Computed values

Compound  Symmetry  System  Theory  Remark  Result
Sc4Zn3Al  R-3m, no. 166  neutral scandium vacancy (V(Sc)) (14-fold site), 32-atom simulation cell  r2SCAN  -  mean radial shift ⟨Δr⟩ of the defect's first neighbours (negative if inward) -0.057 Å; largest displacement magnitude among host-lattice atoms 0.270 Å
YSc(BO3)2  R-3, no. 148  (10-17) surface plane  r2SCAN  perhaps lowered by a distortion  E_surf 1.11 J/m²
PtP4F12  I-43m, no. 217  -  r2SCAN+rVV10 shifted to the HSE06 gap  -  direct-transition absorption onset at α = 10 × 10⁴ cm⁻¹ 6.42 eV; direct-transition absorption coefficient α(589 nm) 0.00 per μm; ideal solar cell efficiency for a 0.5 μm thick absorber with direct absorption only 0.0 %
Li2AgPuBr8  P-1, no. 2  -  r2SCAN+rVV10  -  dNN(Li–Br) 2.56 Å; dNN(Ag–Br) 2.63 Å; dNN(Pu–Br) 2.74 Å